Calculated properties

Within r2SCAN hyperfine tensor, ClV⁺ in strained 3C-SiC (side: Sn and Ge, back: Sn, ε = (−0.8, +2, 0)%) is found to have a ¹³C anisotropic hyperfine parameter b (C1 site) of 18.7 MHz.